Simulation summary

- Mo2Ga2C (P63/mmc): r2SCAN ε_misfit on AlN(0001) (best match with symmetry retained) 1.9 %, smallest commensurate supercell area on AlN(0001) with strain ≤ 2% 8 Å², misfit strain ε on the AlN(0001) substrate (optimal simple match with symmetry preserved) 1.9 %, misfit strain for the best simple lattice match to AlN(0001) 1.9 %